Crystal  Space group  System  Theory  Remark  Result
Bi4O4Se3  Amm2  -  r²SCAN  -  energy above hull 49 meV/atom; cohesive energy 3.46 eV/atom; density 8.65 g/cm³; formation energy with spin-orbit coupling -0.743 eV/atom
NdZnSbO  #129  mobile electrons  r2SCAN+SOC  The undoped crystal's own electrons and holes change the coefficient by 10 μV/K or more up to 10¹⁹ per cm³ at 600 K and up to 10¹⁹ at 900 K, and the second set's often at heavier doping and lower temperature too. Those values hang on the gap, and on giving electrons and holes the same relaxation time. r2SCAN usually makes a gap too narrow. In the DFT code and without spin-orbit coupling, HSE06 gives these bands a gap of 0.83 eV  highest power factor over relaxation time (300 K) 5.4 ×10¹⁰ W/(m K² s); highest power factor over relaxation time (600 K) 18 ×10¹⁰ W/(m K² s); highest power factor over relaxation time (900 K) 38 ×10¹⁰ W/(m K² s)
Ba₂VBr₆  #14  -  r2SCAN+U+rVV10  -  electron density of states mass 11 m_e; effective density of conduction states at 300 K 8.7e+20 per cm³; distance to the next conduction band of its spin 0.10 eV; hole density of states mass 21 m_e; effective density of valence states at 300 K 2.5e+21 per cm³; distance to the next valence band of its spin 0.01 eV
YCoPdGe₂  #119  -  r²SCAN  -  formation energy -0.69 eV per atom
Sr₂MgGe₂O₇  #113  O 1s photoelectron line  HSE06  -  binding energy from the valence band top 526.61 eV
LiGd₄AuO₈  #65  -  r²SCAN  -  electrons per atom (filled shells, O 2p) 4.9; band centre from the valence band top (filled shells, O 2p) -2.00 eV
CdZnO₂  #8  -  r²SCAN  -  formation energy -1.36 eV per atom
Na(100) on top of KF(100)  -  -  r2SCAN+rVV10  this method failed a lab check: work of separation  work of separation 0.180 J/m²
BaAg₂SnTeS₃  #1  -  r2SCAN+rVV10  without LO-TO splitting  highest zone-center phonon frequency 347 cm⁻¹
stannite Cu₂HgGeS₄  -  antisite Cu on the Hg sublattice  r2SCAN with HSE06 band edges  -  transition level above valence band (0/-1) 0.06 eV; transition level below conduction band (0/-1) 1.02 eV
Ta₈VC₄S₈  #166  -  HSE06  -  calculated band gap 0.00 eV
Sc2Ru3In  Cmmm  -  HSE06  -  elastic Debye temperature 393.9 K